At the r²SCAN level, triclinic Rb$_{2}$Li$_{2}$GeO$_{4}$ (P-1, #2) shows an energy above the convex hull of 0.0 meV per atom, an E$_{coh}$ of 4.20 eV/atom and a ρ of 3.96 g/cm3.
At the HSE06 level, Co replacing Ni ($\mathrm{Co_{Ni}}$) (site 1 of 2) in orthorhombic Ni$_{3}$Al$_{2}$ (Fdd2, #43) (1 in 18) (remark: doubtful: it includes the strain energy of another functional's geometry) shows a substitutional energy of 1.31 eV.
At the r²SCAN level, tetragonal LaLi$_{2}$Au$_{3}$ (P4/mmm, #123) (remark: doubtful: the cell isn't fully relaxed) shows an electronic density of states near the Fermi level (within about 0.2 eV) of 0.538 states/eV per atom.
At the HSE06 with spin–orbit coupling level, In0.625Ga0.375As/AlAs0.4375Sb0.5625 on InP(001) shows a conduction-band edge of AlAs$_{0.4375}$Sb$_{0.5625}$ above that of In$_{0.625}$Ga$_{0.375}$As of 0.974 eV, a valence-band edge of In$_{0.625}$Ga$_{0.375}$As above that of AlAs$_{0.4375}$Sb$_{0.5625}$ of -0.0304 eV, a calculated band gap E$_{g}$ of In$_{0.625}$Ga$_{0.375}$As of 0.536 eV and a calculated band gap E$_{g}$ of AlAs$_{0.4375}$Sb$_{0.5625}$ of 1.48 eV.
According to r2SCAN+rVV10, GeV2O7 (Pa-3) has a net spin moment of 0.00 μ_B/atom.
At the revTPSS level, L10 VIr (P4/mmm, #123) (+1% biaxial strain in the (100) plane) shows an electronic density of states near the Fermi level (within about 0.2 eV) of 1.081 states/eV per atom, a Fermi-surface average of v$_{F}$ of 4.508 10⁵ m/s, a strain energy E$_{s}$ of 4.793 meV per atom and a half-trace of the in-plane stress tensor (compression negative) of 5.946 GPa.
At the r2SCAN and PBEsol+U level, hexagonal Er$_{3}$BeCrS$_{7}$ (P6$_{3}$, #173) shows an elastic constant C$_{11}$ of 106 GPa, an elastic constant C$_{12}$ of 22.7 GPa, an elastic constant C$_{13}$ of 37.0 GPa, an elastic constant C$_{33}$ of 133 GPa and an elastic constant C$_{44}$ of 47.8 GPa.
At the r2SCAN+U level, tetragonal Mg$_{30}$CoTiO$_{32}$ (P4/mmm, #123) shows a VBM offset between the two spin channels of 0.56 eV and a fully spin-polarised energy range at the bottom of the conduction band of 0.58 eV.
At the PBEsol+DMFT at 600 K with a fixed double counting, paramagnetic level, trigonal Ti$_{2}$Mn$_{3}$Sb (P-3m1, #164) (double counting: fixed, bands: pbesol, kelvin: 600) shows a gap in the paramagnetic DMFT spectral function of 0.0 eV, an effective mass enhancement from dynamical mean-field theory of 2.85, a linear specific-heat coefficient γ (DMFT, per f.u.) of 37.9 mJ/(mol K²), a maximum single-axis long-lived local moment of the paramagnetic phase from DMFT of 1.91 Bohr magnetons and a largest single-axis instantaneous local moment from dynamical mean-field theory of 2.64 Bohr magnetons.
At the r2SCAN+rVV10 level, rhombohedral TlIn$_{2}$PuI$_{6}$ (R3, #146) shows a size of the spin moment per plutonium atom with spin-orbit interaction included of 4.76 Bohr magnetons and a total spin magnetic moment with spin-orbit coupling of 4.87 μB per formula unit.
According to r²SCAN, monoclinic MnFeAs$_{4}$ (P2/m, #10) has an EFG V$_{zz}$ (Mn) of -3.89 ×10²¹ V/m², an electric field gradient asymmetry η at the manganese nucleus of 0.22, a magnitude of e²qQ/h at the Mn site of 31.1 MHz, a highest Mn NQR frequency of 9.23 MHz, an EFG V$_{zz}$ (Fe) of -7.54 ×10²¹ V/m² and an electric field gradient asymmetry η at the iron nucleus of 0.94.
According to r2SCAN shifted to the HSE06 gap, orthorhombic CaNb$_{2}$O$_{4}$ (Pbcm, #57) has a RI (long-wavelength limit) of 2.72, an electronic dielectric constant of 7.41, a RI at 589 nm of 3.07, a Δn(λ → ∞) of 0.813, a birefringence at 589 nm of 1.207 and an absorption threshold for vertical transitions at α = 1 μm⁻¹ of 2.44 eV.
At the PBEsol with spin–orbit coupling level, Sc4AsTe3 (Cmmm) shows a plasma frequency along the a axis of 2.7 eV, a plasma energy ħω_p in the b direction of 3.2 eV and a plasma energy along the c axis of 3.5 eV.
At the r2SCAN with HSE06 band edges level, a N-on-Al antisite defect ($\mathrm{N_{Al}}$) in orthorhombic GaAlN$_{2}$ (Pmc2$_{1}$, #26) shows a zero-phonon line (ZPL) for hole capture at q = 0 of 2.31 eV, a lattice relaxation energy for hole capture by the 0 charge state of 0.55 eV, a mean phonon energy of the q → q + 1 hole-capture transition with q = 0 of 67 meV, a lower-bound estimate of the Huang–Rhys parameter S for hole trapping in charge state 0 of 8.3, a crossing-point barrier for nonradiative multiphonon hole capture by the center in charge state 0 of 1.40 eV and a photoluminescence peak energy for radiative recombination of a valence-band hole with the defect in charge state 0 of 1.76 eV.
At the r²SCAN level, Mg2PdIn5 (Cmcm) shows a free-carrier plasma frequency of 5.80 eV, a Fermi velocity v$_{F}$ (rms) of 9.26 ×10⁵ m/s, a product of resistivity and mean free path of 14.5 ×10⁻¹⁶ Ω m², a lowest plasma frequency ω$_{p}$ of 4.18 eV, a maximum plasma frequency of 7.36 eV and a resistivity × MFP along the best axis of 9.45 ×10⁻¹⁶ Ω m².
At the r²SCAN level, cubic CoZn$_{6}$ (Fm-3m, #225) shows an average spin moment per Co atom including induced moments of 1.09 Bohr magnetons.
At the derived from AMSET without the carriers' screening of phonons (r2SCAN's bands fitted to HSE06's, with spin-orbit coupling), and from the phonons' Boltzmann equation (r2SCAN+rVV10) level, Sr-åkermanite (Sr$_{2}$MgSi$_{2}$O$_{7}$) (P-42$_{1}$m, #113) shows a peak p-type ZT at 600 K with the lattice thermal conductivity scaled from 300 K of 0.047.
According to r2SCANh, In8Ga16Al6SnSiO48 (C2) (no spin) has a cell volume per atom of 11.1 A^3/atom.
According to r²SCAN, the (110) surface of FeCo3 (Fm-3m) has a surface energy σ of 2.45 J/m^2.
According to strained cells' levels (r2SCAN, without spin-orbit coupling), tetragonal MgZrN$_{2}$ (I4$_{1}$/amd, #141) has a hole deformation potential Ξ$_{h}$ of 2.8 eV.
According to r²SCAN, orthorhombic Ni$_{5}$PdCu$_{6}$ (Immm, #71) has a net spin moment of 0.00 μ_B/atom.
According to r2SCAN+rVV10, PbI$_{2}$ monolayer on a Cr(110) electrode (remark: the sheet didn't stay whole) has an unrelaxed work of separation W$_{sep}$ of 2.30 J/m^2, a vertical separation d$_{z}$ at the interface of 2.36 angstrom, a WF of the contact of 5.05 eV and a shift of the vacuum level caused by the 2D overlayer of -0.416 eV.
According to r2SCAN+rVV10, CaLa2ScTe4 (P2/m) has an elastic shear modulus of 27.6 GPa, an elastic modulus of 71.3 GPa, a Poisson coefficient of 0.29, a ρ of 5.88 g/cm3, a hydrostatic bulk modulus of 56.6 GPa and a universal anisotropy index A^U of 3.1.
According to HSE06, β-Ti3Au (Pm-3n) has an electronic density of states near the Fermi level (within about 0.4 eV) of 0.631 states/eV per atom.